{"compound": "Br5MnPdRb", "space_group": "P21/m", "method": "r2SCAN+U+rVV10", "magnetic moment per formula unit [μB]": 0.00}